tetragonal In2TeSe4 (I4/m) was studied in r²SCAN+rVV10, where its magnetic moment equals 0.00 μB per atom.
Vac_Te in rhombohedral ordered Mg0.5Zn0.5Te0.5Se0.5 (R3m) (in the growth regime where the defect forms most readily) was studied in r²SCAN+rVV10 with HSE06 band edges, where its E_f(q = -4, E_F = E_VBM) equals 12.54 eV.
Within r2SCAN, tetragonal Sc5Co4Zn (P4/mmm) is found to have a PDOS(E_F) of scandium 3d orbitals per eV per atom of Sc of 0.39, a PDOS(E_F) of cobalt 3d orbitals per eV per atom of Co of 0.15 and a PDOS(E_F) of zinc 3d orbitals per eV per atom of Zn of 0.013.
Within r2SCAN, LiNb2O5 (Cmcm) is found to have a Nb quadrupolar coupling constant C_Q (absolute value) of 39.2 MHz and a highest ν_NQR(Nb) of 6.19 MHz.
Within r2SCAN, the 119Sn Mössbauer spectrum of orthorhombic NiAuSn (Pnma) is found to have a chemical isomer shift of tin relative to SnO2 or CaSnO3 of 1.77 mm/s, a QS(Sn) of 1.61 mm/s, an electric field gradient V_zz at Sn of -17.1 ×10²¹ V/m² and a Sn quadrupolar asymmetry parameter η_Q of 0.92.
Within r2SCAN, rhombohedral RbCa2NpO6 (R3) is found to have a gap to the next-higher conduction band of 0.87 eV, a hole effective mass of 8.4 m_e, a hole density-of-states effective mass of 6.1 m_e, an effective DOS N_v (T = 300 K) of 3.7e+20 cm^-3 and a valence-band separation E_v1 − E_v2 of 0.07 eV.
monoclinic K2LiPuBr6 (P21/c) was studied in r²SCAN+U, where its distance to the convex hull equals 24 meV atom⁻¹ and its volumetric mass density equals 4.16 g cm⁻³.
monoclinic Ba3Rh2In4 (C2/m) was studied in r2SCAN, where its PDOS(E_F) of barium 5d orbitals per eV per atom of Ba equals 0.59, its PDOS(E_F) of rhodium 4d orbitals per eV per atom of Rh equals 0.55, its PDOS(E_F) of indium 5s orbitals per eV per atom of In equals 0.055 and its PDOS(E_F) of indium 5p orbitals per eV per atom of In equals 0.61.
Within r2SCAN, cubic Hf2CuZn (Fm-3m) is found to have a PDOS(E_F) of hafnium 5d orbitals per eV per atom of Hf of 1.20, a PDOS(E_F) of copper 3d orbitals per eV per atom of Cu of 0.26 and a PDOS(E_F) of zinc 3d orbitals per eV per atom of Zn of 0.027.
tetragonal YScRuAg (P4mm) was studied in HSE06, where its minimum optical phonon frequency ω_min at the Γ point (imaginary modes negative) equals 91.43 cm-1.
Cu_i in molybdenite (MoS2) (P63/mmc) (in the growth regime where the defect forms most readily) was studied in r²SCAN+rVV10 with HSE06 band edges, where its E_f(q = +1, E_F = E_VBM) equals 0.16 eV, its E_f(q = 0, E_F = E_VBM) equals 1.54 eV and its E_f(q = -1, E_F = E_VBM) equals 3.24 eV.
Within r2SCAN, monoclinic Na2MgGeO4 (Pc) is found to have a largest eigenvalue of κ_lat (r2SCAN, phonon BTE, T = 300 K) of 9.03 W/mK.
Within r2SCAN, cubic Sr3Ni4Ga4 (I-43m) is found to have an ε_2^inter(3 eV) of 8.7 and an ε_2^inter(5 eV) of 5.9.
a Fm-3m LaSe(100)/P-3m1 Pr2O2S(01-11) Schottky contact was studied in r²SCAN+rVV10 with HSE06 band edges (remark: this method failed a lab check: a barrier's change between two metals on one substrate; 4f levels left out), where its Schottky barrier to the conduction band equals 0.384 eV and its Schottky barrier to the valence band equals 3.49 eV.
tetragonal TmAgTe2 (P-421m) (300 K) was studied in r²SCAN+rVV10, where its third-order anharmonic force in classically sampled thermal configurations as a percent of the harmonic force equals 23, its percent 4-phonon contribution to τ⁻¹ of heat-carrying phonons equals 13 and its percentage of κ_lat carried by phonon coherences equals 12.
Within r²SCAN+D3(BJ), perfluoronaphthalene (C10F8) (+2.4% strain along the [010] axis, no transverse cell relaxation) is found to have an E_strain of 0.343 meV atom⁻¹ and a uniaxial tensile stress (negative in compression) of 0.372 GPa.
Within r2SCAN, GeAs2O7 (P-1) is found to have a m_e* of 0.46 m_e.
A vanadium atom occupying a Ge lattice site in trigonal ordered Ge0.5Si0.5O2 (P3121) was studied in r²SCAN with HSE06 band edges, where its 300 K emission peak width (FWHM) for capture of a VBM hole by the 0 charge state equals 0.82 eV.
monoclinic Sc3ZrRu (C2/m) was studied in r2SCAN, where its ΔH_f equals -0.28 eV/atom.
Within WC, trigonal BaSi2 (P-3m1) (+1.2% uniaxial strain along [0001]) is found to have a mean density of states in a window of roughly ±0.2 eV centred on E_F of 0.357 states/eV per atom, a mean Fermi velocity ⟨v_F⟩ of 5.871 10⁵ m/s, an E_strain of 0.663 meV atom⁻¹ and a uniaxial tensile stress (negative in compression) of 0.700 GPa.
Within r²SCAN with HSE06 band edges, half-Heusler HfCoSb (F-43m) is found to have a p-type doping limit above the VBM of -0.25 eV and a depth of the n-type pinning level below E_C of -0.41 eV.
Within rev-vdW-DF2, rhombohedral WS2 ((0001) in-plane biaxial strain of +2.4%) is found to have a theoretical smallest valence-to-conduction band gap at the same k-point of 1.563 eV. When unstrained WS2 (3R, R3m) is measured, the smallest direct gap is 2.06 eV (77 K, A exciton transition energy, exciton binding not added).
Sc3Ni8In (R3m) was studied in r2SCAN, where its ρλ along the worst axis equals 17.3 ×10⁻¹⁶ Ω m².
Within r2SCAN, KAsO2 (Pbcm) is found to have an electron effective mass along c of 1.7 m_e, an electron effective mass m_e* along the b direction of 2.3 m_e and an electron effective mass along a of 3.8 m_e.
Within r²SCAN shifted to the HSE06 gap, SrCa3Mg4Si8O24 (P2) is found to have an absorption threshold for vertical transitions at α = 1 μm⁻¹ of 7.11 eV, a theoretical offset of the absorption onset above the band gap of 0.15 eV, an absorption threshold for vertical transitions at α = 10 μm⁻¹ of 8.30 eV, an optical absorption coefficient for vertical transitions at a wavelength of 589 nm of 0.00 per μm and a η_max of an ideal 0.5 μm thick solar cell (direct transitions only) of 0.0 %.
Within r2SCAN, rhombohedral La4Ti3O12 (R-3) ((0001) in-plane biaxial strain of +0.75%) is found to have an E_strain of 1.489 meV atom⁻¹ and a mean in-plane stress (negative in compression) of 2.565 GPa.
orthorhombic TiTeSe4 (Imma) was studied in r²SCAN+rVV10, where its second-order elastic constant C44 equals 29.0 GPa, its second-order elastic constant C55 equals 29.7 GPa and its second-order elastic constant C66 equals 15.4 GPa.
Within r²SCAN+U, monoclinic NaVF4 (P21/c) is found to have a Néel temperature of 11 K, a T_MFA of 25 K, a Curie–Weiss θ of -8.1 K, a total magnon bandwidth W_mag of 8.1 meV and a highest magnon speed of 2.4 km/s.
The (11-20) surface of GaSiO3 (P-31m) (9.4 Å film) was studied in vdW-DF2, where its surface electron affinity (EA) equals 4.41 eV.
C18H15N3O (P21) was studied in r²SCAN+rVV10 shifted to the HSE06 gap, where its absorption threshold for vertical transitions at α = 1 μm⁻¹ equals 3.86 eV, its theoretical offset of the absorption onset above the band gap equals 0.02 eV, its absorption threshold for vertical transitions at α = 10 μm⁻¹ equals 4.03 eV, its optical absorption coefficient for vertical transitions at a wavelength of 589 nm equals 0.00 per μm and its η_max of an ideal 0.5 μm thick solar cell (direct transitions only) equals 0.1 %.
Within r2SCAN, hexagonal Nd2Mn3Cu9P7 (P-6) is found to have a shear modulus of 59.2 GPa, a tensile modulus of 152 GPa, a Poisson ratio (ν) of 0.28, a volumetric mass density of 6.77 g cm⁻³, a B of 116 GPa and a universal anisotropy index (5G_V/G_R + K_V/K_R − 6) of 0.05.
Within HSE06+BSE, orthorhombic Sc2AsPO8 (Amm2) is found to have an E_b (lowest direct exciton) of 0.856 eV and a refractive index at λ = 589 nm from the Bethe–Salpeter equation of 1.927.